Ti8N7 in C2/m
functional: DFT-r2SCAN
unit cell volume (90 atoms): 908.1 Å³

AmCl4 in P-1
functional: r2SCAN+rVV10
cell volume (Z = 2): 280.6 Å³

Rb3Fe2GaO6 in P21
functional: DFT-r2SCAN
conventional cell volume: 794.9 Å³
number of formula units Z: 4

HgPbSe2 in R-3m
functional: LAK
unit-cell volume (hexagonal axes): 341.3 Å³
number of formula units Z: 3

MgCa2S3 in P-3m1
functional: PBEsol+D3(BJ)
volume of the conventional unit cell (Z = 1): 120.3 Å³

GaCo2Sr2Ge in P4mm
functional: DFT-HSE06
remark: doubtful: a missing or small moment may come from starting with too little spin, or none
volume of the conventional unit cell: 144.9 Å³
number of atoms in the cell: 6
volume per atom: 24.15 Å³

Al4Ga3InN2P6 in Cm
functional: DFT-PBEsol
conventional cell volume: 597.3 Å³
number of atoms in the cell: 32
volume per atom: 18.66 Å³

β-Si3N4
functional: DFT-PBEsol
cell volume (14 atoms): 148.0 Å³

CdMg2Ca6 in P42/mnm
functional: r2SCAN+rVV10
unit-cell volume (Z = 2): 612.4 Å³

Ni2LaP2 in I4/mmm
functional: PET-MAD-S 1.6 (machine-learned potential)
remark: doubtful: it relaxed to a cell whose proportions differ from the given one's by over 8%
cell volume (Z = 2): 157.8 Å³

rutile-type IrO2
functional: PET-OMAD-S (machine-learned potential)
volume of the unit cell (Z = 2): 63.16 Å³
volume per atom: 10.53 Å³

NaCsCl2 in Cmcm
functional: revPBE+D3(BJ)
unit cell volume: 513.7 Å³
number of atoms in the cell: 16
volume per atom: 32.11 Å³

calcioaravaipaite (AlPbCa2F9)
functional: r2SCAN+rVV10
volume of the unit cell (Z = 2): 336.7 Å³

Ba2Sb2O5 in Pnma
functional: DFT-r2SCAN
volume of the conventional unit cell (36 atoms): 752.8 Å³

NbAl2 in I4/mmm
functional: DFT-PBEsol
volume of the unit cell: 96.93 Å³
number of atoms in the cell: 6

Li5In3O4 in P2
functional: SevenNet-l3i5 (machine-learned potential)
cell volume V: 200.3 Å³
number of atoms in the cell: 12

In2HgSe4 in C2/m
functional: HSE06+D3
cell volume V (Z = 4): 749.3 Å³

GaNi2Mg in Fm-3m
functional: DFT-r2SCAN
volume of the conventional unit cell: 199.7 Å³
number of formula units Z: 4
volume per atom: 12.48 Å³

Mo3SSe5 in Cm
functional: GFN1-xTB (tight binding)
remark: doubtful: it relaxed to a cell whose proportions differ from the given one's by over 8%
unit cell volume (18 atoms): 355.3 Å³

ReWMo2P4As4 in P1
functional: MACE-MPA-0 (machine-learned potential)
volume of the unit cell (12 atoms): 188.2 Å³

GeS2 in Fdd2
functional: DFT-r2SCAN
cell volume V: 1999 Å³
number of formula units Z: 24

4H-ZnS
functional: DFT-PBE
cell volume: 161.3 Å³
number of atoms in the cell: 8
volume per atom: 20.16 Å³

CdZnSe2 in P-4m2
functional: DFT-r2SCAN
cell volume: 102.7 Å³
number of atoms in the cell: 4

GaAg14Mg in Amm2
functional: DFT-r2SCAN
cell volume V: 552.3 Å³
number of atoms in the cell: 32

Sn6Ru5Co in C2/m
functional: CHGNet 0.3.0 (machine-learned potential)
unit cell volume (Z = 2): 468.3 Å³

CuBa2N2 in I4/mmm
functional: DFT-r2SCAN
cell volume (Z = 2): 215.1 Å³

Ga3PAs2 in Imm2
functional: GFN1-xTB (tight binding)
unit cell volume (12 atoms): 281.4 Å³
volume per atom: 23.45 Å³

NiCuCsF6 in Imma
functional: DFT-r2SCAN
cell volume: 525.2 Å³
number of formula units Z: 4

Ba2ZnN2 in I4/mmm
functional: DFT-PBE
volume of the unit cell (10 atoms): 228.7 Å³

SnSi7 in Pmm2
functional: rSCAN
cell volume: 173.3 Å³
number of atoms in the cell: 8

AuLaS2 in C2/m
functional: DFT-PBEsol
cell volume V: 217.0 Å³
number of formula units Z: 2

AuCuPd7 in Cm
functional: PET-OMAD-S (machine-learned potential)
volume of the conventional unit cell (Z = 2): 260.7 Å³